Simulation summary

* Hf2Sb3Te (P4/nmm): r2SCAN+rVV10 total magnetic moment 0.00 μB per formula unit
* ferroelectric LiTaO3 (R3c): r2SCAN+rVV10 total magnetic moment 0.00 μB per formula unit
* Ti4WIr3 (Im-3m): DFT-PBEsol total magnetic moment 0.00 μB per formula unit
* Li3AsSe4 (I-42m): r2SCAN+rVV10 total magnetic moment 0.00 μB per formula unit
* Zr4MnRh3 (Im-3m): DFT-r2SCAN total magnetic moment 0.00 μB per formula unit
* Y12Ni6Pb (Im-3): DFT-PBE total magnetic moment 0.00 μB per formula unit
* Fe2MnGa (Fm-3m): rVV10 (remark: in its own antiferromagnetic order) total magnetic moment 0.00 μB per formula unit
* MnNiBeAl (F-43m): DFT-r2SCAN total magnetic moment 3.94 μB per formula unit
* Li2ICl (P-4m2): r2SCAN+rVV10 total magnetic moment 0.00 μB per formula unit
* Ti4CN3 (Pm-3m): DFT-r2SCAN total magnetic moment 0.00 μB per formula unit
* Nd3O4Cl (Pmma): DFT-r2SCAN (remark: 4f moments left out) total magnetic moment 0.00 μB per formula unit
* La2MnVO6 (P21/c): r2SCAN+U total magnetic moment 0.00 μB per formula unit
* La3SbO7 (Cmcm): DFT-r2SCAN total magnetic moment 0.00 μB per formula unit
* TlZnCrSe3 (P21/m): DFT-r2SCAN total magnetic moment 0.00 μB per formula unit
* La2RuPd3As4 (P-4m2): DFT-r2SCAN total magnetic moment 0.00 μB per formula unit
* Sc2NiAs (Amm2): DFT-r2SCAN total magnetic moment 0.00 μB per formula unit
* Cs2KOsO6 (Fmm2): DFT-HSE06 total magnetic moment 1.0 μB per formula unit
* Be2B2O5 (C2): DFT-HSE06 total magnetic moment 0.00 μB per formula unit
* GdAlH6 (R-3m): sX-LDA (remark: other calculations of this phase find no net moment) total magnetic moment 6.99 μB per formula unit
* HfVW2O10 (Cm): TM (remark: another spin order may be lower) total magnetic moment 0.69 μB per formula unit
* BaLaF5 (C2/c): DFT-r2SCAN total magnetic moment 0.00 μB per formula unit
* MoCrSe6 (Fm-3m): DFT (LDA) (remark: another spin order may be lower) total magnetic moment 1.55 μB per formula unit
* ThCo2GaGe (P4/nmm): DFT-r2SCAN total magnetic moment 0.00 μB per formula unit
* AgZrCl6 (C2/m): r2SCAN+rVV10 total magnetic moment 0.00 μB per formula unit